First-principles data

Q: What does r2SCAN+rVV10 give for hexagonal cadmium selenide (11-20) on top of rhombohedral strontium cyanamide (11-20)?
A: The separation work is 0.63 J/m2, the shortest interatomic distance across the interface is 2.27 angstrom and the interface dipole Δ is 1.38 eV.

Q: What does HSE give for BeGa2O4 [P21/m]?
A: The computed energy gap is 4.68 eV.

Task: estimate the rev-vdW-DF2 result for ScAgTe2 [P-4m2].
Answer: cell volume per atom 31.0 Å3/atom

Task: estimate the r²SCAN result for BaInSn6 [Amm2].
Answer: real part of the dielectric function at 633 nm -18 and imaginary part of the dielectric constant at a wavelength of 633 nm 24

Task: estimate the r²SCAN result for Cu3SbS3 [P212121].
Answer: B/G ratio 2.70, compressional wave velocity 3.68 km/s, speed of sound (transverse waves) 1.83 km/s, Debye-averaged speed of sound 2.06 km/s, θ_Debye 229 K and lower limit of lattice thermal conductivity 0.57 W/mK

Task: estimate the r²SCAN result for Pb2FeIrO8 [Cmmm].
Answer: total magnetic moment per atom 0.00 μB/atom

Task: estimate the r2SCAN+U result for Ba4CaU3O12 [C2/m].
Answer: nearest-neighbour bond length d(U–O) 2.05 angstrom, nearest-neighbour bond length d(Ca–O) 2.33 angstrom and nearest-neighbour bond length d(Ba–O) 2.67 angstrom

Q: What does r²SCAN give for PdAg5Zn6 [Immm]?
A: The absorption cross section per unit volume of a small sphere in water from 400 to 700 nm is 30 μm²/μm³ and the absorption cross section per unit volume of a small sphere in water from 700 to 1350 nm is 0.57 μm²/μm³.

Q: What does r²SCAN give for ZrTiCu4 [P4/mmm]?
A: The elastic modulus c11 is 154 GPa, the elastic modulus c12 is 147 GPa, the elastic modulus c13 is 120 GPa, the elastic modulus c33 is 201 GPa, the elastic modulus c44 is 65.3 GPa and the elastic modulus c66 is 116 GPa.

Q: What does r2SCAN + spin-orbit coupling give for Rb2Pt3S4 [Fmmm]?
A: The n_i(900 K) is 2.6e+16 per cm³.

Task: estimate the r²SCAN result for Pd8Pb [I4/mmm].
Answer: bulk modulus 168 GPa

Task: estimate the r2SCAN with HSE06 band edges result for Se vacancy in Li2ZnSnSe4 [Pc] (site 2a at 0.87 0.35 0.75) (remark: further charges may be stable).
Answer: PL FWHM (300 K, electron capture, initial charge +1) 0.47 eV

Q: What does r²SCAN give for WRe3Ru2B9 [P63mc]?
A: The shear elastic modulus is 238 GPa and the Young modulus is 578 GPa.

Q: What does r²SCAN give for Ba2Cu5Zn5 [Pmmm]?
A: The average volume of barium atoms by Bader partitioning is 25.0 Å^3, the average volume of copper atoms by Bader partitioning is 16.2 Å^3 and the average volume of zinc atoms by Bader partitioning is 17.5 Å^3.

Task: estimate the r²SCAN result for Cu4InSn [F-43m].
Answer: D(E_F) with spin-orbit interaction 0.22 per eV per atom

Task: estimate the r²SCAN result for SrNi3Si2 [P63/mmc].
Answer: PDOS(E_F) of strontium 4d orbitals per eV per atom of Sr 0.36, PDOS(E_F) of nickel 3d orbitals per eV per atom of Ni 0.49 and PDOS(E_F) of silicon 3p orbitals per eV per atom of Si 0.31